Crystal	Space group	Case	Functional	Remark	Substitution energy [eV]
A15 Nb3Si	Pm-3n	Pd substituting for Si, 1 in 8	PET-OMat-S (machine-learned potential)	-	0.92
Co3 Si1	P63/mmc	Rh on the Co site (Rh_Co), 1 out of 18	r2SCAN+rVV10	-	-0.13
Ca1 Pb2 Sr1 Te4	P2/m	Bi on the Pb site (Bi_Pb) (site 1 of 2), 1 out of 8	vdW-DF	doubtful: it includes the strain energy of another functional's geometry	1.66
Cl2 Ti1	Fmm2	Nb on the Ti site (Nb_Ti), 1 out of 12	rev-vdW-DF2	-	2.00
CaPtPdGa2	I-4m2	Al substituting for Ga, 1 in 10	r2SCAN meta-GGA	-	-0.15
paolovite (Pd2Sn)	-	Pb on the Sn site (Pb_Sn), 1 out of 8	SevenNet-l3i5 (machine-learned potential)	-	0.80
ordered AlP0.5As0.5	P-6m2	Si on the As site (Si_As), 1 out of 9	rev-vdW-DF2	doubtful: it includes the strain energy of another functional's geometry	1.22
Al4 Ir1 Rh1	P4/mmm	Mn on the Rh site (Mn_Rh), 1 out of 4	vdW-DF2	doubtful: it includes the strain energy of another functional's geometry	1.02